- SrGa2O4 (No. 14), n-type carriers: r²SCAN with spin–orbit coupling largest ratio of power factor to scattering time at 300 K 2.5 ×10¹⁰ W/(m K² s), largest ratio of power factor to scattering time at 600 K 7.0 ×10¹⁰ W/(m K² s), largest ratio of power factor to scattering time at 900 K 13 ×10¹⁰ W/(m K² s)
- Zr6CrTe2 (P-62m): r²SCAN DOS(E_F) 0.67 per eV per atom
- InAl2CrSe6 (No. 15): HSE06 calculated minimum direct energy gap 1.63 eV
- AlNbO3 (P-6m2): r²SCAN density ρ 5.47 g/cm^3, formation energy ΔE_cp relative to the most competing phases 19 meV atom⁻¹, atomization energy per atom 6.64 eV atom⁻¹
- NaGd(SO4)2·H2O (No. 154): r²SCAN energy above the ground-state hull 0.0 meV atom⁻¹, atomization energy per atom 4.75 eV atom⁻¹, density ρ 3.71 g/cm^3
- Ta-Si-O glass (cation ratio Ta:Si = 68:32): r²SCAN+rVV10 (remark: a learned potential made the glass) density ρ 5.801 g/cm^3, Young's modulus E 81.403 GPa, average coordination number of the cations 5.056, average bond length 1.859 Å, formation energy relative to the pure elements -2.991 eV atom⁻¹
- Au2(SeO3)2(SeO4) (No. 36), Co incorporated on the Au sublattice (Co_Au): DD-RSH-CAM (1+/0) donor level above the valence band 0.55 eV, (1+/0) donor level below the conduction band 3.44 eV, (0/1-) acceptor level above the valence band 1.94 eV, (0/1-) acceptor level below the conduction band 2.05 eV
- Ti4GeN2 (No. 63), (130) surface plane: r²SCAN specific surface energy 1.6 J/m²